GaAlP₂ (space group P3m1), +2% uniaxial strain parallel to [112̄0] / LDA / strain energy: 3.199 meV atom⁻¹ / σ_uniaxial (tensile > 0): 2.576 GPa
Sr3SnTe4 (space group Pmm2), -1% uniaxial strain along [001] / PBEsol / strain energy: 0.524 meV atom⁻¹ / σ_uniaxial (tensile > 0): -0.428 GPa
MgHf2Ni9 (space group P4/mmm), +0.8% biaxial strain in the (001) plane / PBEsol (remark: doubtful) / strain energy: 1.182 meV atom⁻¹
RbK2H2F (space group I4/mmm), +0.75% biaxial strain in the (001) plane / LAK / strain energy: 0.233 meV atom⁻¹ / ⟨σ_∥⟩ (tension positive): 0.403 GPa
Au₃Ag₄ (space group Immm), +3.6% uniaxial strain parallel to [010] / EAM (force field) / strain energy: 3.482 meV atom⁻¹ / σ_uniaxial (tensile > 0): 1.881 GPa
T-yttrium orthoniobate, +2% (001) biaxial strain, out-of-plane dimension fixed / PET-MAD-S 1.6 (machine-learned potential) / strain energy: 10.62 meV atom⁻¹ / ⟨σ_∥⟩ (tension positive): 6.524 GPa
Be₃MgSeTe₃ (space group R3m), -2.4% uniaxial strain parallel to [0001] / GFN1-xTB (tight binding) / strain energy: 6.423 meV atom⁻¹ / σ_uniaxial (tensile > 0): -3.922 GPa
sodium indate (NaInO₂) (space group R3̄m), -2.4% uniaxial strain parallel to [11̄00] / PBEsol+D3 / strain energy: 4.423 meV atom⁻¹ / σ_uniaxial (tensile > 0): -4.737 GPa
Cu2CdSnTe4 (space group I-42m), +1.6% uniaxial strain along [001] / MACE-MPA-0 (machine-learned potential) / strain energy: 0.653 meV atom⁻¹ / σ_uniaxial (tensile > 0): 0.427 GPa
CaEuFe₄Si₄ (space group Cmmm), -2% (010) biaxial strain / r2SCAN (remark: doubtful) / strain energy: 7.863 meV atom⁻¹ / ⟨σ_∥⟩ (tension positive): -4.199 GPa
indium(II) selenide (InSe), free-standing 2D crystal, uniaxially strained by -0.8% along a shortest lattice vector / PBEsol / strain energy: 0.419 meV atom⁻¹ / in-plane uniaxial stress (+ tensile, − compressive): -0.418 N/m
MgInGaO4 (space group R3m), -2% biaxial strain in the (0001) plane / r2SCAN / strain energy: 9.206 meV atom⁻¹ / ⟨σ_∥⟩ (tension positive): -6.406 GPa